Calculated properties

r²SCAN+U+rVV10 gives CoMn5O12 (C2/m, #12) a C11 of 372 GPa, a C12 of 74.1 GPa, a C13 of 20.6 GPa, a C22 of 372 GPa, a C23 of 20.7 GPa and a C33 of 47.2 GPa. r2SCAN meta-GGA gives Pt6InSn (P4/mmm, #123) an average Bader charge of Pt of -0.40 e, an average Bader charge of In of 1.13 e and an average Bader charge of Sn of 1.25 e.